Simulation summary

| Compound | Space group | Functional | Remark | Result |
|---|---|---|---|---|
| VHgBr4 | C2/m | LDA | not the ground state | conventional cell volume 312.9 Å³; number of atoms in the cell 12 |
| La₂CaO₄ | Fd-3m | r2SCAN | - | conventional cell volume 1044 Å³; number of atoms in the cell 56; volume per atom 18.63 Å³ |